First-principles data

According to DFT (r2SCAN), 10H-ZnS (P63mc) has a 11 component of the elastic stiffness tensor in Voigt notation of 130 GPa, a 12 component of the elastic stiffness tensor in Voigt notation of 60.2 GPa, a 13 component of the elastic stiffness tensor in Voigt notation of 45.3 GPa, a 33 component of the elastic stiffness tensor in Voigt notation of 147 GPa and a 44 component of the elastic stiffness tensor in Voigt notation of 30.8 GPa.

At the r2SCAN+rVV10 level, monoclinic MgCO3·3H2O (P21/c) shows a 11 component of the elastic stiffness tensor in Voigt notation of 47.9 GPa, a 12 component of the elastic stiffness tensor in Voigt notation of 18.5 GPa, a 13 component of the elastic stiffness tensor in Voigt notation of 36.9 GPa, a 22 component of the elastic stiffness tensor in Voigt notation of 92.3 GPa, a 23 component of the elastic stiffness tensor in Voigt notation of 34.2 GPa and a 33 component of the elastic stiffness tensor in Voigt notation of 82.2 GPa.

According to r2SCAN+rVV10, triclinic (NH4)2Mo4O13 has a 11 component of the elastic stiffness tensor in Voigt notation of 51.4 GPa, a 12 component of the elastic stiffness tensor in Voigt notation of 25.4 GPa, a 13 component of the elastic stiffness tensor in Voigt notation of 17.7 GPa, a 22 component of the elastic stiffness tensor in Voigt notation of 73.7 GPa, a 23 component of the elastic stiffness tensor in Voigt notation of 28.4 GPa and a 33 component of the elastic stiffness tensor in Voigt notation of 65.8 GPa.

According to DFT (r2SCAN), trigonal LaGa2Si2 (P-3m1) has a 11 component of the elastic stiffness tensor in Voigt notation of 107 GPa, a 12 component of the elastic stiffness tensor in Voigt notation of 56.5 GPa, a 13 component of the elastic stiffness tensor in Voigt notation of 49.7 GPa, a 33 component of the elastic stiffness tensor in Voigt notation of 129 GPa, a 44 component of the elastic stiffness tensor in Voigt notation of 45.6 GPa and a 14 component of the elastic stiffness tensor in Voigt notation of 14.7 GPa.

According to DFT (r2SCAN), monoclinic Mg2Ag2Au (C2/m) has a 44 component of the elastic stiffness tensor in Voigt notation of 53.2 GPa, a 55 component of the elastic stiffness tensor in Voigt notation of 28.1 GPa, a 66 component of the elastic stiffness tensor in Voigt notation of 57.9 GPa, a 15 component of the elastic stiffness tensor in Voigt notation of 18.3 GPa, a 25 component of the elastic stiffness tensor in Voigt notation of -6.3 GPa and a 35 component of the elastic stiffness tensor in Voigt notation of -10.5 GPa.

According to DFT (r2SCAN), Sc6SiAs2Te3 (C2/m) has a 46 component of the elastic stiffness tensor in Voigt notation of -6.4 GPa.

At the DFT (r2SCAN) level, VRu3P2 (Pmc21) shows a 11 component of the elastic stiffness tensor in Voigt notation of 390 GPa, a 12 component of the elastic stiffness tensor in Voigt notation of 173 GPa, a 13 component of the elastic stiffness tensor in Voigt notation of 151 GPa, a 22 component of the elastic stiffness tensor in Voigt notation of 477 GPa, a 23 component of the elastic stiffness tensor in Voigt notation of 184 GPa and a 33 component of the elastic stiffness tensor in Voigt notation of 330 GPa.

At the r2SCAN+U level, Ca2HfVO6 (C2/m) shows a 11 component of the elastic stiffness tensor in Voigt notation of 315 GPa, a 12 component of the elastic stiffness tensor in Voigt notation of 92.9 GPa, a 13 component of the elastic stiffness tensor in Voigt notation of 141 GPa, a 22 component of the elastic stiffness tensor in Voigt notation of 302 GPa, a 23 component of the elastic stiffness tensor in Voigt notation of 118 GPa and a 33 component of the elastic stiffness tensor in Voigt notation of 322 GPa.

At the DFT (r2SCAN) level, Hf2RhAl3 (R-3m) shows a 11 component of the elastic stiffness tensor in Voigt notation of 273 GPa, a 12 component of the elastic stiffness tensor in Voigt notation of 79.7 GPa, a 13 component of the elastic stiffness tensor in Voigt notation of 92.1 GPa, a 33 component of the elastic stiffness tensor in Voigt notation of 301 GPa, a 44 component of the elastic stiffness tensor in Voigt notation of 103 GPa and a 14 component of the elastic stiffness tensor in Voigt notation of 3.5 GPa.

According to DFT (r2SCAN), Sc3Co2Ge3 (Cmcm) has a 11 component of the elastic stiffness tensor in Voigt notation of 221 GPa, a 12 component of the elastic stiffness tensor in Voigt notation of 82.0 GPa, a 13 component of the elastic stiffness tensor in Voigt notation of 55.4 GPa, a 22 component of the elastic stiffness tensor in Voigt notation of 193 GPa, a 23 component of the elastic stiffness tensor in Voigt notation of 62.9 GPa and a 33 component of the elastic stiffness tensor in Voigt notation of 224 GPa.

At the DFT (r2SCAN) level, tetragonal Sr2IrPt3Si4 (P-4m2) shows a 11 component of the elastic stiffness tensor in Voigt notation of 210 GPa, a 12 component of the elastic stiffness tensor in Voigt notation of 85.0 GPa, a 13 component of the elastic stiffness tensor in Voigt notation of 100 GPa, a 33 component of the elastic stiffness tensor in Voigt notation of 188 GPa, a 44 component of the elastic stiffness tensor in Voigt notation of 81.0 GPa and a 66 component of the elastic stiffness tensor in Voigt notation of 50.5 GPa.

At the DFT (r2SCAN) level, monoclinic Sr2Pd3Ge2 (C2/m) shows a 46 component of the elastic stiffness tensor in Voigt notation of -0.9 GPa.

According to r2SCAN+rVV10, C5H6AgClN2O4 (P-1) has a 11 component of the elastic stiffness tensor in Voigt notation of 29.1 GPa, a 12 component of the elastic stiffness tensor in Voigt notation of 21.3 GPa, a 13 component of the elastic stiffness tensor in Voigt notation of 19.6 GPa, a 22 component of the elastic stiffness tensor in Voigt notation of 25.5 GPa, a 23 component of the elastic stiffness tensor in Voigt notation of 15.9 GPa and a 33 component of the elastic stiffness tensor in Voigt notation of 28.3 GPa.

At the DFT (r2SCAN) level, Tb3Ir3Ga8 (Immm) shows a 44 component of the elastic stiffness tensor in Voigt notation of 59.9 GPa, a 55 component of the elastic stiffness tensor in Voigt notation of 86.4 GPa and a 66 component of the elastic stiffness tensor in Voigt notation of 55.7 GPa.

According to DFT (r2SCAN), NaGaSiO4 (P63) has a 11 component of the elastic stiffness tensor in Voigt notation of 118 GPa, a 12 component of the elastic stiffness tensor in Voigt notation of 46.4 GPa, a 13 component of the elastic stiffness tensor in Voigt notation of 19.4 GPa, a 33 component of the elastic stiffness tensor in Voigt notation of 90.3 GPa and a 44 component of the elastic stiffness tensor in Voigt notation of 30.8 GPa.

At the DFT (r2SCAN) level, tetragonal Sc4AsSe4 (I4/m) shows a 11 component of the elastic stiffness tensor in Voigt notation of 138 GPa, a 12 component of the elastic stiffness tensor in Voigt notation of 21.7 GPa, a 13 component of the elastic stiffness tensor in Voigt notation of 30.2 GPa, a 33 component of the elastic stiffness tensor in Voigt notation of 164 GPa, a 44 component of the elastic stiffness tensor in Voigt notation of 37.2 GPa and a 66 component of the elastic stiffness tensor in Voigt notation of 45.0 GPa.

According to DFT (r2SCAN), Cu2GeSeS2 (Imm2) has a 44 component of the elastic stiffness tensor in Voigt notation of 48.3 GPa, a 55 component of the elastic stiffness tensor in Voigt notation of 43.7 GPa and a 66 component of the elastic stiffness tensor in Voigt notation of 21.5 GPa.

At the r2SCAN+rVV10 level, monoclinic C10H15N3O4 (Pc) shows a 46 component of the elastic stiffness tensor in Voigt notation of -1.9 GPa.

At the r2SCAN+rVV10 level, C17H11NdO11 (P-1) shows a 11 component of the elastic stiffness tensor in Voigt notation of 78.9 GPa, a 12 component of the elastic stiffness tensor in Voigt notation of 21.9 GPa, a 13 component of the elastic stiffness tensor in Voigt notation of 13.2 GPa, a 22 component of the elastic stiffness tensor in Voigt notation of 18.8 GPa, a 23 component of the elastic stiffness tensor in Voigt notation of 17.5 GPa and a 33 component of the elastic stiffness tensor in Voigt notation of 38.7 GPa.

At the r2SCAN+rVV10 level, EuCl3 (P21/m) shows a 11 component of the elastic stiffness tensor in Voigt notation of 54.4 GPa, a 12 component of the elastic stiffness tensor in Voigt notation of 34.1 GPa, a 13 component of the elastic stiffness tensor in Voigt notation of 21.1 GPa, a 22 component of the elastic stiffness tensor in Voigt notation of 70.6 GPa, a 23 component of the elastic stiffness tensor in Voigt notation of 31.4 GPa and a 33 component of the elastic stiffness tensor in Voigt notation of 54.3 GPa.

At the DFT (r2SCAN) level, CaY2In9 (P4/mmm) shows a 11 component of the elastic stiffness tensor in Voigt notation of 85.8 GPa, a 12 component of the elastic stiffness tensor in Voigt notation of 38.2 GPa, a 13 component of the elastic stiffness tensor in Voigt notation of 37.4 GPa, a 33 component of the elastic stiffness tensor in Voigt notation of 84.9 GPa, a 44 component of the elastic stiffness tensor in Voigt notation of 29.0 GPa and a 66 component of the elastic stiffness tensor in Voigt notation of 29.9 GPa.

According to r2SCAN+U, Bi5Fe2O12 (C2/m) has a 11 component of the elastic stiffness tensor in Voigt notation of 207 GPa, a 12 component of the elastic stiffness tensor in Voigt notation of 92.9 GPa, a 13 component of the elastic stiffness tensor in Voigt notation of 104 GPa, a 22 component of the elastic stiffness tensor in Voigt notation of 200 GPa, a 23 component of the elastic stiffness tensor in Voigt notation of 98.3 GPa and a 33 component of the elastic stiffness tensor in Voigt notation of 195 GPa.

According to r2SCAN+rVV10, cubic LaRu4Bi12 (Im-3) has a 11 component of the elastic stiffness tensor in Voigt notation of 174 GPa, a 12 component of the elastic stiffness tensor in Voigt notation of 44.7 GPa and a 44 component of the elastic stiffness tensor in Voigt notation of 29.3 GPa.

At the DFT (r2SCAN) level, orthorhombic CaLu2O4 (Pnma) shows a 44 component of the elastic stiffness tensor in Voigt notation of 78.1 GPa, a 55 component of the elastic stiffness tensor in Voigt notation of 66.0 GPa and a 66 component of the elastic stiffness tensor in Voigt notation of 58.8 GPa.